Calculated properties

triclinic Tl₂SiS₃ (P1̄), fluorine substitutional on sulfur (F_{S}), 2i, frac. coords. 0.3 0.75 0.6, growth conditions minimizing the defect's E_form by r2SCAN+rVV10 with HSE06 band edges -> formation energy (charge +1, Fermi level at VBM) -0.92 eV, formation energy (charge -1, Fermi level at VBM) 3.38 eV
tetragonal cadmium germanium nitride (I4̄2d), nitrogen-on-cadmium antisite defect (N_{Cd}), atomic chemical potentials pinned by the products of host decomposition by r2SCAN with HSE06 band edges -> formation energy (charge +3, Fermi level at VBM) 2.60 eV, formation energy (charge +2, Fermi level at VBM) 3.16 eV, formation energy (charge 0, Fermi level at VBM) 5.07 eV, formation energy (charge -1, Fermi level at VBM) 7.24 eV
spinel Y₂ZnSe₄, nitrogen substitutional on selenium (N_{Se}), under the most favorable growth conditions for the defect by r2SCAN+rVV10 with HSE06 band edges -> formation energy (charge +1, Fermi level at VBM) 2.26 eV, formation energy (charge -1, Fermi level at VBM) 2.66 eV
RbSn2(PO4)3 (R-3), Cl on O's site, site 18f at 0.09 0.86 0.7, in the growth that favours it most by r2SCAN with HSE06 band edges -> formation energy (charge +1, Fermi level at VBM) -1.43 eV, formation energy (charge 0, Fermi level at VBM) 3.29 eV, formation energy (charge -1, Fermi level at VBM) 7.68 eV